{"formula": "BaAg6O4", "sg": "Pnna", "xc": "DFT-r2SCAN", "distance between the nearest silver and oxygen atoms [angstrom]": 2.06, "distance between the nearest barium and oxygen atoms [angstrom]": 2.59}
{"formula": "tau-boride Zr2Co21B6", "xc": "DFT-r2SCAN", "distance between the nearest cobalt and boron atoms [angstrom]": 2.09, "distance between nearest cobalt atoms [angstrom]": 2.34, "distance between the nearest zirconium and cobalt atoms [angstrom]": 2.49}